DFT-r2SCAN gives U2Cr (P6/mmm) a computed band gap of 0.00 eV. DFT-HSE06 gives sodium perrhenate (I4_1/a) a computed band gap of 5.14 eV.